With DFT (r2SCAN), we obtain for Hf2Ti2N3 (C2/m) a C44 of 147 GPa, a C55 of 119 GPa, a C66 of 173 GPa, a C15 of 28.7 GPa, a C25 of -13.7 GPa and a C35 of -7.2 GPa.
With DFT (r2SCAN), we obtain for K3ErSi3O8(OH)2 (Pnma) a C11 of 153 GPa, a C12 of 34.8 GPa, a C13 of 33.7 GPa, a C22 of 69.0 GPa, a C23 of 25.1 GPa and a C33 of 130 GPa.
With DFT (r2SCAN), we obtain for Ti2MoGa3 (Cmmm) a C44 of 73.8 GPa, a C55 of 140 GPa and a C66 of 57.8 GPa.
Calculations on HgTiO3 (R-3c) with DFT (r2SCAN) yield a C11 of 352 GPa, a C12 of 166 GPa, a C13 of 139 GPa, a C33 of 279 GPa, a C44 of 84.2 GPa and a C14 of -10.6 GPa.
With DFT (r2SCAN), we obtain for NiPd3 (Pnnm) a C11 of 273 GPa, a C12 of 117 GPa, a C13 of 142 GPa, a C22 of 292 GPa, a C23 of 128 GPa and a C33 of 271 GPa.
With DFT (r2SCAN), we obtain for Y3Ru2Ge (P4/mmm) a C11 of 175 GPa, a C12 of 74.3 GPa, a C13 of 74.2 GPa, a C33 of 144 GPa, a C44 of 44.8 GPa and a C66 of 46.6 GPa.
With DFT (r2SCAN), we obtain for Zr3RhIr2Al3 (P-62m) a C11 of 255 GPa, a C12 of 114 GPa, a C13 of 153 GPa, a C33 of 194 GPa and a C44 of 91.6 GPa.
Calculations on wurtzite mercury telluride with r²SCAN+rVV10 yield a C11 of 60.7 GPa, a C12 of 37.5 GPa, a C13 of 28.9 GPa, a C33 of 74.0 GPa and a C44 of 10.6 GPa.
With DFT (r2SCAN), we obtain for Sc6RuPd5 (Cmmm) a C44 of 47.6 GPa, a C55 of 46.9 GPa and a C66 of 27.6 GPa.
With r²SCAN+rVV10, we obtain for Y6PtTe2 (P-62m) a C11 of 98.2 GPa, a C12 of 57.7 GPa, a C13 of 43.6 GPa, a C33 of 109 GPa and a C44 of 51.7 GPa.
Calculations on Y8NiAg2 (C2/m) with DFT (r2SCAN) yield a C44 of 29.3 GPa, a C55 of 13.6 GPa, a C66 of 30.4 GPa, a C15 of -2.6 GPa, a C25 of 2.2 GPa and a C35 of -5.9 GPa.
With DFT (r2SCAN), we obtain for Sc3Ni4Si4 (Immm) a C44 of 92.7 GPa, a C55 of 99.5 GPa and a C66 of 111 GPa.
With DFT (r2SCAN), we obtain for BaMgAlGe2 (I-4m2) a C11 of 106 GPa, a C12 of 26.1 GPa, a C13 of 34.6 GPa, a C33 of 48.3 GPa, a C44 of 32.3 GPa and a C66 of 37.6 GPa.
With r²SCAN+rVV10, we obtain for Sr8Sb5I (I-4) a C16 of 1.5 GPa.
With DFT (r2SCAN), we obtain for SrLaGa3O7 (Cmm2) a C44 of 35.5 GPa, a C55 of 40.1 GPa and a C66 of 45.3 GPa.
With DFT (r2SCAN), we obtain for CaEu2Cu2O6 (C2/c) a C46 of 5.8 GPa.
Calculations on ZnGaAlS4 (I-4) with DFT (r2SCAN) yield a C16 of 1.2 GPa.
With DFT (r2SCAN), we obtain for Sc8Ag2In (C2/m) a C46 of 4.5 GPa.
With DFT (r2SCAN), we obtain for Ce2C3 (cerium sesquicarbide) (I-43d) a C11 of 222 GPa, a C12 of 72.0 GPa and a C44 of 74.2 GPa.
Calculations on La6BiTe5 (C2/m) with r²SCAN+rVV10 yield a C44 of 50.4 GPa, a C55 of 49.8 GPa, a C66 of 31.1 GPa, a C15 of -26.6 GPa, a C25 of 26.9 GPa and a C35 of -0.1 GPa.
With DFT (r2SCAN), we obtain for AgCrSe2 (silver chromium diselenide) (P63/mmc) a C11 of 88.1 GPa, a C12 of 28.2 GPa, a C13 of 42.1 GPa, a C33 of 216 GPa and a C44 of 2.6 GPa.
With DFT (r2SCAN), we obtain for Cu8Zn3 (C2/m) a C44 of 84.8 GPa, a C55 of 43.2 GPa, a C66 of 84.6 GPa, a C15 of -30.4 GPa, a C25 of 0.2 GPa and a C35 of 29.2 GPa.
With r²SCAN+rVV10, we obtain for C2H9GeNO (Pnma) a C11 of 15.8 GPa, a C12 of 4.1 GPa, a C13 of 7.0 GPa, a C22 of 17.0 GPa, a C23 of 3.1 GPa and a C33 of 14.9 GPa.
Calculations on KLaSiS4 (P21) with r²SCAN+rVV10 yield a C11 of 59.2 GPa, a C12 of 13.0 GPa, a C13 of 16.1 GPa, a C22 of 50.3 GPa, a C23 of 10.0 GPa and a C33 of 41.1 GPa.